Simulation summary

Calculations on CoFe [Cmme] with PBEsol (remark: another spin order may be lower) yield a total magnetic moment of 4.28 μB/formula unit.

With r2SCAN, we obtain for Rb2CaCdF6 [Pmc21] a total magnetic moment of 0.00 μB/formula unit.

With r2SCAN+rVV10, we obtain for CsTaO2F2 [P-62m] a total magnetic moment of 0.00 μB per formula unit.

Calculations on Ga$_4$MnNi$_3$La$_2$ [P$\bar{4}$m2] with PBEsol (remark: another spin order may be lower) yield a net magnetic moment per f.u. of 2.24 μ_B.

Calculations on Tl$_{12}$Mn [Im$\bar{3}$] with LDA (remark: another spin order may be lower) yield a total spin moment of 3.97 μB per formula unit.

With r2SCAN+rVV10, we obtain for CdCuO$_2$Br [Cmcm] a net moment per formula unit of 0.00 μB.

Calculations on AlRu$_2$Pa [Fm$\bar{3}$m] with r2SCAN yield a net magnetic moment of 0.00 μB/formula unit.

With r2SCAN, we obtain for NiScEr [P$\bar{6}$2m] (remark: 4f moments left out) a net magnetisation of 0.00 μB per formula unit.

With r2SCAN, we obtain for Ca2PtRhO6 [P21/c] (remark: the magnetic order is undecided) a net magnetic moment of 0.00 μB per formula unit.

With r2SCAN+rVV10, we obtain for BaAu2GeSe4 [I222] a net moment per formula unit of 0.00 μB.

With r2SCAN, we obtain for CaBaSi$_2$O$_6$ [P4/mmm] a magnetic moment per formula unit of 0.00 μB.

Calculations on Be$_2$PtPd [P4/mmm] with r2SCAN yield a magnetic moment of 0.00 μB/formula unit.

Calculations on NH$_3$ [P2$_1$3] with r2SCAN+rVV10 yield a magnetic moment of 0.00 μB/formula unit.

With HSE06+D3, we obtain for Al$_2$ZnTe$_4$ [Pnma] a net moment per formula unit of 0.00 μB.

Calculations on H6SiC3ONF5 [Pnma] with r2SCAN yield a total spin moment per formula unit of 0.00 μB.

With r2SCAN, we obtain for Mn$_2$GeSi [P2$_1$] a net magnetic moment of 4.26 μB/formula unit.

With PBE, we obtain for Al$_2$Rh$_2$Ba [I4/mmm] a net magnetic moment of 0.00 μB/formula unit.

With HSE06, we obtain for corundum-type In$_2$O$_3$ a net magnetic moment of 0.00 μB per formula unit.

With r2SCAN, we obtain for Ni$_4$VHf$_3$ [P4/mmm] (remark: another spin order may be lower) a magnetic moment of 2.39 μB per formula unit.

With HISS, we obtain for Ir$_2$VTaO$_8$ [Immm] a total magnetic moment of 0.00 μB/formula unit.

With r2SCAN-L, we obtain for Rh$_4$Co$_4$W [Cm] (remark: another spin order may be lower) a magnetic moment of 7.28 μB/formula unit.

Calculations on EuCo2Al9 [P6/mmm] with PBEsol yield a total spin moment of 6.97 μB per formula unit.

Calculations on Cr$_2$LaKO$_6$ [P4/mmm] with LDA (remark: another spin order may be lower) yield a magnetic moment of 4.00 μB/formula unit.

Calculations on GaScLu$_2$O$_6$ [P2$_1$/c] with r2SCAN yield a net moment per formula unit of 0.00 μB.